Crystal & Theory & Bulk bandgap retention at the surface with a semilocal functional [%] \\
\hline
wurtzite SiC & derived from a search for surface states (r2SCAN) & 69 \\